Calculated properties

Meep, on r2SCAN with the gap of HSE06 gives Ba3Fe2O6 (#139) a 248 nm extinction ratio as a wire-grid polarizer of 18.9 dB.

an index that was given by hand predicts that InTaS2 (#187) (gap: HSE06, wavelength: 248, period: 100, width: 30, height: 150) (remark: with an index that was given by hand) has a 248 nm extinction ratio as a wire-grid polarizer of 41.9 dB, a wire-grid polarizer transmittance at 248 nm of 42 %, a thin-film refractive index (n) at λ = 248 nm of 2.73 and a film extinction coefficient at 248 nm of 1.41.

Meep, on r2SCAN gives La4Ni2InB6 (#65) a 248 nm extinction ratio as a wire-grid polarizer of 23.9 dB and a wire-grid polarizer transmittance at 248 nm of 45 %.

Meep, on r2SCAN+rVV10 gives BiScS2 (#166) a 248 nm extinction ratio as a wire-grid polarizer of 22.8 dB and a wire-grid polarizer transmittance at 248 nm of 44 %.